According to vdW-DF3-opt2, Tl2TeBr6 (P4/mnc) has a cell volume (18 atoms) of 582.8 Å³ and a volume per atom of 32.38 Å³.

According to rVV10, TaSnSe4 (C2/m) has a cell volume (12 atoms) of 309.8 Å³ and a volume per atom of 25.82 Å³.